DFT results

At the GFN1-xTB (tight binding) level, Ga4PAs3 (No. 215) shows a unit cell volume (8 atoms) of 189.1 Å³.

According to r2SCAN+rVV10, ZnSrSiSe4 (No. 23) has a unit cell volume (Z = 2) of 362.5 Å³ and a volume per atom of 25.89 Å³.

According to SevenNet-0 (machine-learned potential), Be2ZnCdSe4 (Pc) has a unit cell volume (16 atoms) of 346.3 Å³.

At the vdW-DF level, titanium indium nitride (TiIn4N5) (No. 119) shows a unit cell volume (Z = 2) of 325.3 Å³ and a volume per atom of 16.27 Å³.

According to PBEsol, the Ti-In-Ga-Sn compound Ti12In2GaSn (No. 187) has a unit cell volume of 272.1 Å³ and a number of formula units Z of 1.

At the MACE-MPA-0 (machine-learned potential) level, B4 magnesium oxide shows a unit cell volume of 48.44 Å³ and a number of formula units Z of 2.

According to r2SCAN+D3(BJ), tantalum disulfide (No. 166) has a unit cell volume (hexagonal axes, 18 atoms) of 351.3 Å³.

At the MS1 level, HfTaW (Imma) shows a unit cell volume (12 atoms) of 222.9 Å³ and a volume per atom of 18.57 Å³.

At the PET-OMAD-S (machine-learned potential) level, Sr2SO (P4/mmm) shows a unit cell volume (Z = 1) of 89.20 Å³.

At the HSE06 level, 7M-calcium pyrotantalate shows a unit cell volume (Z = 28) of 3976 Å³.

According to r2SCAN, Ta7CuC8 (Fm-3m) has a unit cell volume of 708.5 Å³ and a number of atoms in the cell of 64.

At the SevenNet-0+D3(BJ) (machine-learned potential) level, lanthanum lutetium yttrium oxide (LaLuY2O6) (No. 6) shows a unit cell volume of 140.2 Å³, a number of atoms in the cell of 10 and a volume per atom of 14.02 Å³.

According to MACE-MPA-0 (machine-learned potential), BSbO4 (No. 181) has a unit cell volume of 267.6 Å³ and a number of formula units Z of 3.

At the r2SCAN level, magnesium manganese oxide (Mg3MnO4) (No. 139) (remark: not the ground state) shows a unit cell volume of 156.2 Å³ and a number of formula units Z of 2.

According to PET-OMat-S (machine-learned potential), AgNi8In3 (R3m) has a unit cell volume (hexagonal axes) of 494.8 Å³ and a number of atoms in the cell of 36.

At the PBEsol+D3(BJ) level, NaAgS (P63/mmc) (remark: doubtful: it relaxed to a cell whose proportions differ from the given one's by over 8%) shows a unit cell volume (6 atoms) of 109.8 Å³ and a volume per atom of 18.30 Å³.

According to r2SCANh, CuAgHgSiS4 (I-4) has a unit cell volume (16 atoms) of 330.3 Å³ and a volume per atom of 20.65 Å³.

According to PBEsol, CaMg2Sb2 (P-3m1) has a unit cell volume (Z = 1) of 139.3 Å³.

At the GFN1-xTB (tight binding) level, Si2CGe (No. 115) shows a unit cell volume of 130.1 Å³ and a number of formula units Z of 2.

According to r2SCAN+rVV10, FeGe2 (I4/mcm) has a unit cell volume of 169.3 Å³, a number of atoms in the cell of 12 and a volume per atom of 14.11 Å³.

At the r2SCAN+SOC level, zinc tin antimonide (No. 122) shows a unit cell volume (Z = 4) of 505.3 Å³.

According to PET-OMat-S+D3(BJ) (machine-learned potential), lead calcium titanium oxide (PbCaTi2O6) (No. 123) has a unit cell volume of 118.9 Å³, a number of atoms in the cell of 10 and a volume per atom of 11.89 Å³.

At the PBEsol level, the Ba-La-Co compound BaLa2Co (No. 160) shows a unit cell volume (hexagonal axes, Z = 3) of 415.3 Å³.

According to LDA, AgNaPo (No. 129) has a unit cell volume of 150.9 Å³, a number of atoms in the cell of 6 and a volume per atom of 25.16 Å³.

According to PBE, strontium zirconium oxide (Sr3Zr2O7) (No. 139) has a unit cell volume (Z = 2) of 365.6 Å³ and a volume per atom of 15.23 Å³.

According to PET-OMat-S (machine-learned potential), Ag2Hg2TiS4 (I-42m) has a unit cell volume (Z = 2) of 420.2 Å³.

At the MACE-MPA-0 (machine-learned potential) level, TaVPd2Al2 (P-4m2) shows a unit cell volume (Z = 1) of 105.9 Å³ and a volume per atom of 17.66 Å³.

According to PBE, beta-Ni3Sb has a unit cell volume (16 atoms) of 209.1 Å³.

According to SevenNet-0 (machine-learned potential), cesium lanthanum titanium oxide (CsLaTi2O6) (No. 12) has a unit cell volume (20 atoms) of 357.0 Å³.

At the PET-OMAD-S (machine-learned potential) level, zinc scandium aluminum telluride (ZnScAlTe4) (No. 82) shows a unit cell volume (14 atoms) of 447.7 Å³ and a volume per atom of 31.98 Å³.

At the LDA level, Zn5STe4 (R3m) shows a unit cell volume (hexagonal axes) of 767.0 Å³, a number of formula units Z of 3 and a volume per atom of 25.57 Å³.

According to HSE06, barium phosphide (BaP3) (No. 12) has a unit cell volume (16 atoms) of 396.5 Å³ and a volume per atom of 24.78 Å³.